DFT results

Calculations on Hf2Au (#139) with DFT-LDA yield a unit-cell volume (6 atoms) of 115.6 Å³.
With r2SCAN+rVV10, we obtain for Se5S (#5) a unit-cell volume of 1907 Å³ and a number of atoms in the cell of 72.
Calculations on Al2PAs (#123) with r²SCAN yield a unit-cell volume of 68.40 Å³ and a number of formula units Z of 1.
With GGA-PBEsol, we obtain for Ge5SSe2Te2 (#8) a unit-cell volume of 462.6 Å³, a number of formula units Z of 2 and a volume per atom of 23.13 Å³.
With r2SCAN+rVV10, we obtain for NbRhCo4 (#216) a unit-cell volume (24 atoms) of 294.3 Å³ and a volume per atom of 12.26 Å³.
With r2SCAN+D4, we obtain for Li2S (P63/mmc) a unit-cell volume of 92.64 Å³ and a number of atoms in the cell of 6.
Calculations on zinc-blende ZnS (F-43m) with GGA-PBEsol yield a unit-cell volume (8 atoms) of 153.8 Å³ and a volume per atom of 19.22 Å³.
With rVV10, we obtain for ZrTi5Te4 (Cmmm) a unit-cell volume of 464.0 Å³ and a number of formula units Z of 2.
With r2SCAN0, we obtain for AgAlTe2 (P42/m) a unit-cell volume of 292.6 Å³ and a number of formula units Z of 2.
With r²SCAN, we obtain for Ba2Ag2SeTeBr2 (#99) a unit-cell volume of 238.7 Å³ and a number of formula units Z of 1.
With r²SCAN, we obtain for Pd6PH2 (#17) a unit-cell volume of 222.7 Å³ and a number of formula units Z of 2.
With r2SCAN+SOC, we obtain for Ge2Si3C2 (#160) a unit-cell volume (hexagonal axes) of 628.8 Å³ and a number of formula units Z of 6.
With HISS, we obtain for Nb2Co3Mo (#166) a unit-cell volume (hexagonal axes) of 240.1 Å³, a number of formula units Z of 3 and a volume per atom of 13.34 Å³.
With r²SCAN, we obtain for BaPtGaGe2 (#107) a unit-cell volume (10 atoms) of 217.3 Å³.
With r²SCAN, we obtain for Ba2Ti2Si3O12 (#198) a unit-cell volume of 997.1 Å³ and a number of atoms in the cell of 76.
With r²SCAN, we obtain for HfNbMn2 (#123) a unit-cell volume (Z = 1) of 59.38 Å³.
Calculations on LaYSn2Sb2O12 (#157) with TPSS yield a unit-cell volume of 255.0 Å³, a number of atoms in the cell of 18 and a volume per atom of 14.17 Å³.
With GGA-PBEsol, we obtain for UPdSb (#194) (remark: doubtful: this method may have relaxed the cell to another structure than the given one) a unit-cell volume (Z = 2) of 119.3 Å³.
Calculations on β-GaO(OH) (#31) with HSE yield a unit-cell volume (8 atoms) of 63.28 Å³ and a volume per atom of 7.910 Å³.
Calculations on Mg3Ir5B2 (#127) with GGA-PBE yield a unit-cell volume of 269.4 Å³ and a number of atoms in the cell of 20.
Calculations on CsAgI2 (#36) with r²SCAN yield a unit-cell volume of 676.0 Å³ and a number of formula units Z of 4.
With GGA-PBEsol, we obtain for TaRuBi (#216) a unit-cell volume (12 atoms) of 242.1 Å³.
Calculations on In2AsP (#115) with GFN1-xTB (tight binding) yield a unit-cell volume of 109.0 Å³ and a number of formula units Z of 1.
With r²SCAN, we obtain for Pd9ZnIn2 (#123) a unit-cell volume (Z = 1) of 186.0 Å³ and a volume per atom of 15.50 Å³.
With DFT-LDA, we obtain for AlIn3P4 (#215) a unit-cell volume of 188.1 Å³ and a number of formula units Z of 1.
With Tersoff (force field), we obtain for SiC (Amm2) (remark: doubtful: it relaxed to a cell whose proportions differ from the given one's by over 8%) a unit-cell volume of 166.6 Å³ and a number of formula units Z of 8.
Calculations on Cu2InAlO4 (#12) with PBE+U yield a unit-cell volume (16 atoms) of 198.6 Å³ and a volume per atom of 12.41 Å³.
Calculations on Ta3Li2 (#139) with PET-OMat-S (machine-learned potential) yield a unit-cell volume (Z = 2) of 179.0 Å³ and a volume per atom of 17.90 Å³.
Calculations on Pt3Ge2 (#63) with r²SCAN yield a unit-cell volume of 323.8 Å³ and a number of atoms in the cell of 20.
Calculations on TiNH (#216) with BLYP yield a unit-cell volume of 106.1 Å³, a number of atoms in the cell of 12 and a volume per atom of 8.841 Å³.
With r²SCAN, we obtain for Pd14GaSn (#123) a unit-cell volume (Z = 1) of 241.9 Å³ and a volume per atom of 15.12 Å³.
With DFT-LDA, we obtain for alpha-Sn (Fd-3m) a unit-cell volume (8 atoms) of 263.7 Å³ and a volume per atom of 32.97 Å³.